Calculated properties

Formula, Space group, Case, Method, Result
rhombohedral TlAsTe2, "R3m, #160", -, hybrid DFT (HSE06), lowest zone-centre optic mode frequency (negative when imaginary) 38.20 cm^-1
rhombohedral AlInSc3N5, "R3m, #160", -, PET-OMAD-S (machine-learned potential), lowest zone-centre optic mode frequency (negative when imaginary) 98.52 cm^-1; lattice thermal conductivity (κ_xx + κ_yy + κ_zz)/3 at 300 K 8.982 W/(m K); basal-plane (⊥ c) lattice thermal conductivity at T = 300 K 10.19 W/(m K); phonon thermal conductivity along the c-axis at 300 K 6.573 W/(m K); mean κ_lat of the monoisotopic crystal at T = 300 K 8.987 W/(m K)
tetragonal Cu3Ti2Mg, "P4/mmm, #123", -, hybrid DFT (HSE06), lowest zone-centre optic mode frequency (negative when imaginary) 101.3 cm^-1
orthorhombic Ta2NbGe2Si4, "Fmm2, #42", -, DFT (PBEsol), lowest zone-centre optic mode frequency (negative when imaginary) 97.11 cm^-1
cubic CuNiTe, "F-43m, #216", biaxially strained by -2% in the (001) plane, PET-OMat-S (machine-learned potential), lowest zone-centre optic mode frequency (negative when imaginary) 110.6 cm^-1
cubic PdRuHf2, "Fm-3m, #225", -, PET-OMat-S (machine-learned potential), lowest zone-centre optic mode frequency (negative when imaginary) 103.6 cm^-1
LiCaRuGa3, R3m, -0.75% biaxial strain in the (0001) plane, PET-OMAD-S (machine-learned potential), lowest zone-centre optic mode frequency (negative when imaginary) 101.9 cm^-1
orthorhombic Al3P2As, "C222, #21", -, DFT (r2SCAN), lowest zone-centre optic mode frequency (negative when imaginary) 112.9 cm^-1; lattice thermal conductivity (κ_xx + κ_yy + κ_zz)/3 at 300 K 46.73 W/(m K); mean κ_lat of the monoisotopic crystal at T = 300 K 46.73 W/(m K)
tetragonal IrCo3Nb4, "I4/mmm, #139", -4.5% strain applied along the [110] axis, hybrid DFT (HSE06), lowest zone-centre optic mode frequency (negative when imaginary) 17.12 cm^-1
rhombohedral RhCsTe2, "R-3m, #166", -, PET-OMat-S (machine-learned potential), lowest zone-centre optic mode frequency (negative when imaginary) 38.16 cm^-1; lattice thermal conductivity (κ_xx + κ_yy + κ_zz)/3 at 300 K 1.720 W/(m K); basal-plane (⊥ c) lattice thermal conductivity at T = 300 K 2.108 W/(m K); phonon thermal conductivity along the c-axis at 300 K 0.942 W/(m K); mean κ_lat of the monoisotopic crystal at T = 300 K 1.726 W/(m K)
monoclinic Se, "C2/m, #12", pressurized to 4 GPa, rVV10, lowest zone-centre optic mode frequency (negative when imaginary) 28.71 cm^-1
PbCl4, I-42m, at 6 GPa, r²SCAN+D3(BJ), lowest zone-centre optic mode frequency (negative when imaginary) 61.95 cm^-1
trigonal TaSnS3Se, "P3m1, #156", -, rVV10, lowest zone-centre optic mode frequency (negative when imaginary) 24.64 cm^-1
monoclinic Zn3PbTeSe3, "Pm, #6", -, DFT (r2SCAN), lowest zone-centre optic mode frequency (negative when imaginary) 37.92 cm^-1
c-BP, -, "+1.5% shear, axes [110] and [001]", DFT (PBEsol), lowest zone-centre optic mode frequency (negative when imaginary) 802.1 cm^-1
CaRuN, P42/mmc, -, DFT (PBEsol), lowest zone-centre optic mode frequency (negative when imaginary) 102.7 cm^-1
trigonal Al2Mg2Te4Se, "P-3m1, #164", +0.5% strain applied along the [1-100] axis, rVV10, lowest zone-centre optic mode frequency (negative when imaginary) 27.53 cm^-1
tetragonal AgRbC2, "P4/mmm, #123", -, DFT (PBEsol), lowest zone-centre optic mode frequency (negative when imaginary) 41.61 cm^-1
ZnN2F2, C2/m, at 2 GPa, rVV10, lowest zone-centre optic mode frequency (negative when imaginary) 77.03 cm^-1
rhombohedral RhInNa2Cl6, "R3, #146", -, PET-OMat-S+D3(BJ) (machine-learned potential), lowest zone-centre optic mode frequency (negative when imaginary) 67.27 cm^-1
orthorhombic Ni3Rh2, "Immm, #71", -, DFT (PBEsol), lowest zone-centre optic mode frequency (negative when imaginary) 109.1 cm^-1
monoclinic Ga3InNAs3, "Pm, #6", biaxially strained by +2% in the (010) plane, SevenNet-0 (machine-learned potential), lowest zone-centre optic mode frequency (negative when imaginary) 44.89 cm^-1
Ba4O3, P-43m, +2.4% biaxial strain in the (111) plane, DFT (r2SCAN), lowest zone-centre optic mode frequency (negative when imaginary) 74.91 cm^-1
orthorhombic Au2CuTa4, "Cmmm, #65", -, PET-OMat-S (machine-learned potential), lowest zone-centre optic mode frequency (negative when imaginary) 49.90 cm^-1
Zr3RuZn2, P4/mmm, -, hybrid DFT (HSE06), lowest zone-centre optic mode frequency (negative when imaginary) 85.09 cm^-1
monoclinic Bi2Ge2O7, "C2/m, #12", pressurized to 12 GPa, DFT (r2SCAN), lowest zone-centre optic mode frequency (negative when imaginary) 78.86 cm^-1; ε_∞ (isotropic average) 4.844; mean long-wavelength refractive index 2.201
In4P3Sb, Amm2, -, DFT-LDA, lowest zone-centre optic mode frequency (negative when imaginary) 33.51 cm^-1
tetragonal InHCl, "I4/mmm, #139", -, DFT (r2SCAN), lowest zone-centre optic mode frequency (negative when imaginary) 26.11 cm^-1; ε_∞ (isotropic average) 3.658; mean long-wavelength refractive index 1.913
Sr2Al2O5, C2/m, -, MACE-MPA-0 (machine-learned potential), lowest zone-centre optic mode frequency (negative when imaginary) 100.7 cm^-1
Be2Sn2PAs3, C2, "+3% biaxial strain in the (001) plane, other dimensions held", DFT (PBEsol), lowest zone-centre optic mode frequency (negative when imaginary) 83.37 cm^-1
orthorhombic CuCo2Zr2, "Immm, #71", -, PET-OMat-S (machine-learned potential), lowest zone-centre optic mode frequency (negative when imaginary) 128.3 cm^-1
monoclinic ZrHfCa2As4, "P2/m, #10", -, hybrid DFT (HSE06), lowest zone-centre optic mode frequency (negative when imaginary) 76.83 cm^-1